| compound | symmetry | expt. | method | result |
|---|---|---|---|---|
| U2Os2Zn | Immm | - | r²SCAN | formation energy relative to the convex hull 0.0 meV per atom; E_coh 5.93 eV atom⁻¹; electronic DOS g(EF) 1.34 per eV per atom; unrenormalized Sommerfeld coefficient γ0 15.80 mJ/(mol K²); crystal density 16.25 g/cc; formation energy per atom including spin-orbit coupling -0.247 eV atom⁻¹ |
| Fe2CoInN | P4/mmm | - | r²SCAN | formation energy relative to the convex hull 161 meV per atom; E_coh 4.24 eV atom⁻¹; electronic DOS g(EF) 0.44 per eV per atom; unrenormalized Sommerfeld coefficient γ0 5.25 mJ/(mol K²); crystal density 8.54 g/cc |
| SrCu2Si | Pmmn | - | r²SCAN | formation energy relative to the convex hull 17 meV per atom; E_coh 3.87 eV atom⁻¹; electronic DOS g(EF) 0.28 per eV per atom; unrenormalized Sommerfeld coefficient γ0 2.64 mJ/(mol K²); crystal density 5.18 g/cc |
| Fe2CoPt6 | Fmmm | - | r²SCAN | formation energy relative to the convex hull 0.0 meV per atom; E_coh 5.64 eV atom⁻¹; electronic DOS g(EF) 0.45 per eV per atom; unrenormalized Sommerfeld coefficient γ0 9.54 mJ/(mol K²); crystal density 17.31 g/cc; formation energy per atom including spin-orbit coupling -0.267 eV atom⁻¹ |
| CaZr2Pd3 | P4/mmm | - | r²SCAN | formation energy relative to the convex hull 35 meV per atom; E_coh 4.94 eV atom⁻¹; electronic DOS g(EF) 0.74 per eV per atom; unrenormalized Sommerfeld coefficient γ0 10.44 mJ/(mol K²); crystal density 7.44 g/cc |
| CaRh2Sn2 | I4/mmm | - | r²SCAN | formation energy relative to the convex hull 21 meV per atom; E_coh 4.53 eV atom⁻¹; electronic DOS g(EF) 0.34 per eV per atom; unrenormalized Sommerfeld coefficient γ0 3.95 mJ/(mol K²); crystal density 7.40 g/cc; formation energy per atom including spin-orbit coupling -0.634 eV atom⁻¹ |
| Ti2Ni2Rh | P4/mbm | - | r²SCAN | formation energy relative to the convex hull 95 meV per atom; E_coh 5.33 eV atom⁻¹; electronic DOS g(EF) 0.96 per eV per atom; unrenormalized Sommerfeld coefficient γ0 11.35 mJ/(mol K²); crystal density 7.91 g/cc |
| V2Rh9Cu | P4/mmm | - | r²SCAN | formation energy relative to the convex hull 14 meV per atom; E_coh 5.46 eV atom⁻¹; electronic DOS g(EF) 0.83 per eV per atom; unrenormalized Sommerfeld coefficient γ0 23.4 mJ/(mol K²); crystal density 11.27 g/cc |
| AcMg2Au | Cmcm | - | r²SCAN | formation energy relative to the convex hull 0.0 meV per atom; E_coh 3.13 eV atom⁻¹; electronic DOS g(EF) 0.60 per eV per atom; unrenormalized Sommerfeld coefficient γ0 5.64 mJ/(mol K²); crystal density 7.46 g/cc; formation energy per atom including spin-orbit coupling -0.553 eV atom⁻¹ |
| Ca2Ir2P | C2/c | - | r²SCAN | formation energy relative to the convex hull 64 meV per atom; E_coh 5.21 eV atom⁻¹; electronic DOS g(EF) 0.29 per eV per atom; unrenormalized Sommerfeld coefficient γ0 3.35 mJ/(mol K²); crystal density 8.32 g/cc; formation energy per atom including spin-orbit coupling -0.837 eV atom⁻¹ |
| Cu2PdSiSe4 | I-42m | - | r²SCAN | formation energy relative to the convex hull 90 meV per atom; E_coh 3.64 eV atom⁻¹; electronic DOS g(EF) 0.45 per eV per atom; unrenormalized Sommerfeld coefficient γ0 8.40 mJ/(mol K²); crystal density 5.69 g/cc |
| ScPt2Al | Fm-3m | - | r²SCAN | formation energy relative to the convex hull 80 meV per atom; E_coh 5.93 eV atom⁻¹; electronic DOS g(EF) 0.42 per eV per atom; unrenormalized Sommerfeld coefficient γ0 3.92 mJ/(mol K²); crystal density 11.98 g/cc; formation energy per atom including spin-orbit coupling -1.150 eV atom⁻¹ |
| BaCa4Zn2 | Cmmm | - | r²SCAN | formation energy relative to the convex hull 81 meV per atom; E_coh 1.97 eV atom⁻¹; electronic DOS g(EF) 0.93 per eV per atom; unrenormalized Sommerfeld coefficient γ0 15.33 mJ/(mol K²); crystal density 2.84 g/cc |
| D019 lanthanum trialuminide (LaAl3) | - | density = 4.12 g/cm³ (X-ray density) | r²SCAN | formation energy relative to the convex hull 0.0 meV per atom; E_coh 4.16 eV atom⁻¹; electronic DOS g(EF) 0.34 per eV per atom; unrenormalized Sommerfeld coefficient γ0 3.20 mJ/(mol K²); crystal density 4.07 g/cc |
| Ti2Zn3Ga | Pmm2 | - | r²SCAN | formation energy relative to the convex hull 43 meV per atom; E_coh 3.09 eV atom⁻¹; electronic DOS g(EF) 0.54 per eV per atom; unrenormalized Sommerfeld coefficient γ0 7.68 mJ/(mol K²); crystal density 6.68 g/cc |
| Ba2PdAu6Si | R-3m | - | r²SCAN | formation energy relative to the convex hull 70 meV per atom; E_coh 3.91 eV atom⁻¹; electronic DOS g(EF) 0.38 per eV per atom; unrenormalized Sommerfeld coefficient γ0 9.0 mJ/(mol K²); crystal density 10.96 g/cc; formation energy per atom including spin-orbit coupling -0.575 eV atom⁻¹ |
| MgMn3Pd4 | Fmmm | - | r²SCAN | formation energy relative to the convex hull 21 meV per atom; E_coh 4.04 eV atom⁻¹; electronic DOS g(EF) 0.17 per eV per atom; unrenormalized Sommerfeld coefficient γ0 3.20 mJ/(mol K²); crystal density 8.52 g/cc |
| CeAgAsO | P4/nmm | - | r²SCAN | formation energy relative to the convex hull 0.0 meV per atom; E_coh 5.01 eV atom⁻¹; electronic DOS g(EF) 0.22 per eV per atom; unrenormalized Sommerfeld coefficient γ0 2.04 mJ/(mol K²); crystal density 7.90 g/cc |
| Cr2Pd6Au | Fmmm | - | r²SCAN | formation energy relative to the convex hull 19 meV per atom; E_coh 4.03 eV atom⁻¹; electronic DOS g(EF) 0.92 per eV per atom; unrenormalized Sommerfeld coefficient γ0 19.53 mJ/(mol K²); crystal density 11.54 g/cc; formation energy per atom including spin-orbit coupling -0.145 eV atom⁻¹ |
| Hf6FeRu5 | Immm | - | r²SCAN | formation energy relative to the convex hull 18 meV per atom; E_coh 6.93 eV atom⁻¹; electronic DOS g(EF) 0.21 per eV per atom; unrenormalized Sommerfeld coefficient γ0 5.9 mJ/(mol K²); crystal density 13.56 g/cc; formation energy per atom including spin-orbit coupling -0.744 eV atom⁻¹ |
| LaPt3Si | P4mm | Sommerfeld coefficient = 9 mJ/(mol K²) (specific heat) | r²SCAN | formation energy relative to the convex hull 0.0 meV per atom; E_coh 6.30 eV atom⁻¹; electronic DOS g(EF) 0.62 per eV per atom; unrenormalized Sommerfeld coefficient γ0 7.35 mJ/(mol K²); crystal density 13.33 g/cc; formation energy per atom including spin-orbit coupling -1.141 eV atom⁻¹ |
| LaNiCuIn2 | P4/nmm | - | r²SCAN | formation energy relative to the convex hull 58 meV per atom; E_coh 3.83 eV atom⁻¹; electronic DOS g(EF) 0.68 per eV per atom; unrenormalized Sommerfeld coefficient γ0 8.05 mJ/(mol K²); crystal density 7.75 g/cc |
| Nb3V3Rh2 | Pmm2 | - | r²SCAN | formation energy relative to the convex hull 69 meV per atom; E_coh 5.80 eV atom⁻¹; electronic DOS g(EF) 0.60 per eV per atom; unrenormalized Sommerfeld coefficient γ0 11.44 mJ/(mol K²); crystal density 8.65 g/cc |
| Sc2Co17C2 | C2/m | - | r²SCAN | formation energy relative to the convex hull 106 meV per atom; E_coh 4.95 eV atom⁻¹; electronic DOS g(EF) 0.86 per eV per atom; unrenormalized Sommerfeld coefficient γ0 42.8 mJ/(mol K²); crystal density 7.67 g/cc |